Computed values

With r²SCAN, we obtain for beta-germanium nitride in P63/m a density of 5.27 g/cm³, an energy above competing phases of -155 meV/atom and a cohesive energy of 4.56 eV/atom. In experiments on Ge3N4 (rhombohedral, R-3), the density is 5.25 g/cm³ (pycnometry).
With r²SCAN, we obtain for orthorhombic Cd2Zn2S3Te in Amm2 (at 4 GPa) (remark: without LO-TO splitting) a highest zone-center phonon frequency of 319 cm-1.
With r²SCAN, we obtain for LaAu3Sn2 in Immm a states at the Fermi level of 0.33 per eV per atom.
With r2SCAN+U, we obtain for monoclinic Sr2Mn(BO3)2 in C2/m an electron density of states mass of 0.60 m_e, an effective density of conduction states at 300 K of 1.2e+19 per cm³, a distance to the next conduction band of its spin of 0.52 eV, a hole density of states mass of 27 m_e, an effective density of valence states at 300 K of 3.5e+21 per cm³ and a distance to the next valence band of its spin of 0.47 eV.
Calculations on monoclinic Mn2O(BO3) in P21/c with r2SCAN+U yield a shear modulus of 55 GPa and a Young's modulus of 145 GPa.
Calculations on hexagonal strontium iridium oxide Sr5Ir3O12 in P-62m with r²SCAN yield a percent change of axes for 1 percent of volume (a) of 0.37 and a percent change of axes for 1 percent of volume (c) of 0.25.
With HSE, we obtain for trigonal lithium thallium manganese chloride LiTl3Mn2Cl9 in P-3m1 a calculated gap of one spin of 5.01 eV.
Calculations on tetragonal Ti-V-Ni compound Ti2VNi9 in P4/mmm with r2SCAN+SOC yield a magnetic anisotropy constant of -0.021 MJ/m³, a magnetic anisotropy energy of -0.018 meV per magnetic atom and a spin magnetisation of 0.11 T.
With r²SCAN, we obtain for orthorhombic calcium yttrium beryllium oxide CaY2BeO5 in Pna21 a bulk modulus of 162 GPa.
Calculations on tetragonal Ti-Cr-Pt compound Ti2CrPt9 in P4/mmm with r²SCAN yield an elastic constant (C11) of 357 GPa, an elastic constant (C12) of 195 GPa, an elastic constant (C13) of 192 GPa, an elastic constant (C33) of 356 GPa, an elastic constant (C44) of 128 GPa and an elastic constant (C66) of 137 GPa.
Calculations on Sr2MoO5 in C2/m with r2SCAN shifted to the HSE06 gap yield an onset of direct absorption at 1 per μm of 3.85 eV, a calculated onset above band gap of 0.14 eV, an onset of direct absorption at 10 per μm of 4.35 eV, a direct absorption at 589 nm of 0.00 per μm and an efficiency of an ideal solar cell 0.5 μm thick by direct absorption of 0.2 %.
With r²SCAN, we obtain for trigonal In3Al3PSb5 in P3m1 (remark: without LO-TO splitting) a highest zone-center phonon frequency of 411 cm-1.
With r2SCAN+U, we obtain for triclinic Co6O5F7 in P1 an effective density of valence states at 300 K of 3.4e+20 per cm³, a distance to the next valence band of its spin of 0.13 eV and a distance to the valence top of the other spin of 0.02 eV.
With r2SCAN+rVV10, we obtain for tetragonal strontium bismuth hydride Sr2BiH in P4/nmm a distance to the next valence band of 0.00 eV.
Calculations on amorphous Al0.6La0.4O1.5 with r2SCAN with HSE06's shift (remark: a learned potential made the glass) yield a refractive index at 633 nm of 1.844.
Calculations on orthorhombic Tm-Cd compound TmCd3(010) surface in Cmcm (top layer Cd, then Tm) with r²SCAN yield a surface energy of 0.9 J/m2.
Calculations on a tetragonal In(101)/hexagonal AgAlO2(10-10) stack with r2SCAN+rVV10 yield a shortest distance across of 2.15 Å and an interface dipole of -0.349 eV.
Calculations on monoclinic lanthanum platinum antimonide LaPt2Sb2 in P21/m with r²SCAN yield an elastic constant (C46) of -5.8 GPa.
Calculations on an O-site vacancy in epsilon-molybdenum(VI) oxide (site 2e at 0.6 0.25 0.18) with r2SCAN+rVV10 with HSE06 band edges (remark: further charges may be stable) yield a zero phonon line (hole capture at charge +1) of 2.04 eV and a mean phonon energy (hole capture at charge +1) of 90 meV.
With r²SCAN, we obtain for tetragonal HfWGeSi3 in P4mm a resistivity times mean free path, ρλ (along c) of 31.78 10⁻¹⁶ Ω m².
Calculations on rock salt lead telluride (+3.6% uniaxial strain along [111], other dimensions held) with r²SCAN (remark: doubtful) yield a mean electronic relative permittivity of 21.67 and a long-wavelength refractive index (mean over directions) of 4.655. In the lab, unstrained PbTe (Fm-3m) shows an electronic permittivity of 32.8 (low temperature) and a refractive index of 5.8.
With rVV10, we obtain for a neutral Br-site vacancy in monoclinic NbOBrI2 in C2/m (30-atom cell) a net spin moment of the cell of 1 μB.
Calculations on B5AlN4P2 in R3 (+1% biaxial strain in the (0001) plane) with HSE yield a volume of 9 Å³/atom.
With r²SCAN, we obtain for C5H8LiNO4 in P1 a refractive indices for light polarised (at θ = 10° from z and φ = 21° from x) of 1.537, a refractive indices for light polarised (at θ = 85° from z and φ = −99° from x) of 1.610 and a refractive indices for light polarised (at θ = 82° from z and φ = 170° from x) of 1.631.